Computed values

When NaMgBi (P6₃mc) is calculated with r2SCAN+rVV10, the heat of formation is -0.49 eV atom⁻¹. We ran r2SCAN+rVV10 on LuI₂ (P3̄m1) and found that its heat of formation is -1.23 eV atom⁻¹. Experimentally, SnO2 (tetragonal, P42/mnm) has a formation enthalpy of -580.7 kJ/mol, or -2.006 eV/atom (298 K). We ran DFT-r2SCAN on alpha-PbO2-type SnO₂ and found that its heat of formation is -1.85 eV atom⁻¹. When RbZn₄P₃ (R3̄m) is calculated with LAK, the heat of formation is -0.45 eV atom⁻¹.